| Crystal | Space group | Method | Remark | ab-plane electron-phonon resistivity at room temperature [uOhm cm] | Total EPC strength λ | Electronic MFP λe (T = 300 K) [nm] |
|---|---|---|---|---|---|---|
| Sr2PdCuAs2 | P-6m2, No. 187 | GGA-PBEsol | doubtful | 17.60 | 0.270 | 10.83 |